Pt(100) (Fm-3m) with a TiO2(112) (I41/amd) overlayer was studied in r2SCAN+rVV10 (remark: it rests on a soft mode; an idealized interface; this method failed its lab check), where its relaxed-ion inverse interface capacitance equals 0.7 m²/F and its extra SiO₂-equivalent thickness with electronic and lattice screening equals 0.2 angstrom.